Simulation summary

Calculations on Mg1 Rh2 Si1 [#225] with N12 yield a unit cell volume (Z = 4) of 211.2 Å³.
Calculations on BaAgCuS2 [Cmme] with r²SCAN yield a unit cell volume of 440.4 Å³, a number of formula units Z of 4 and a volume per atom of 22.02 Å³.
Calculations on 4H-silver iodide [#186] with HSE06+D3 yield a cell volume of 266.2 Å³, a number of atoms in the cell of 8 and a volume per atom of 33.27 Å³.
Calculations on As1 Cu1 O1 Pt1 [#129] with PBEsol yield a unit cell volume of 131.4 Å³ and a number of atoms in the cell of 8.
With MACE-MPA-0 (machine-learned potential), we obtain for spinel nickel germanate a unit-cell volume (Z = 8) of 580.2 Å³ and a volume per atom of 10.36 Å³.
Calculations on ZnGaAsTe [Cc] with r²SCAN+rVV10 yield a volume of the unit cell of 404.5 Å³, a number of formula units Z of 4 and a volume per atom of 25.28 Å³.
With rev-vdW-DF2, we obtain for Cu2SnHfO4 [Cm] a conventional cell volume of 217.9 Å³ and a number of atoms in the cell of 16.
Calculations on B2 Co3 In2 [#65] with HSE06 (remark: doubtful) yield a volume of the unit cell of 169.5 Å³, a number of formula units Z of 2 and a volume per atom of 12.10 Å³.